- Sc2Zr2SbAs in I4mm: DFT (r2SCAN) average interband dielectric loss factor ε″ over the 800–2500 nm band 32
- SrAg2O3 in Pmmn: DFT (r2SCAN) (remark: has imaginary modes) most imaginary phonon frequency -282 cm-1
- monoclinic CaPd3Te in No. 11: hybrid DFT (HSE06) calculated SOC-corrected band gap 0.00 eV
- tetragonal CoPdSi in No. 129: DFT (r2SCAN) D_calc 8.55 g/cm³
- tetragonal ScAg8 in No. 139: DFT (r2SCAN) L* (CIELAB colour) 78, a* value 13, yellowness (b*) -10, colour coordinate C* (CIELAB) 17
- tetragonal MgTiZn2 in No. 123, (111)-oriented surface, MgTiZn2 termination above MgTiZn2: DFT (r2SCAN) workfunction 3.94 eV
- BaxSr1−xMoO4 (x = 0.25) in No. 88, randomly mixed alloy: hybrid DFT (HSE06) calculated Eg 5.33 eV
- orthorhombic CsB3O5 (caesium triborate) in No. 19: LAK ΔEf -2.57 eV atom⁻¹
- monoclinic Mn16Ge3SbTe8 in No. 12: DFT (r2SCAN) total magnetic moment per atom 0.00 μ_B/atom
- orthorhombic PtCu in No. 26, (110)-oriented surface, film thickness 11.4 Å: DFT (r2SCAN) workfunction 5.03 eV
- wurtzite zinc monoxide in No. 186, Mg at the Zn position next to Al at the Zn position: PBE0 complex binding energy for Al_Zn• + Mg_Zn× -> (Al_Zn–Mg_Zn)• (isolated defects minus complex) 0.00 eV
- tetragonal Mn3PdPt12 in No. 123: DFT (r2SCAN) density of states at the Fermi level 0.75 per eV per atom